Q: What does r2SCAN give for the Hf-Zr compound HfZr7 [Immm]?
A: The longest center-to-vertex distance in the Zr coordination polyhedron is 3.350 Å.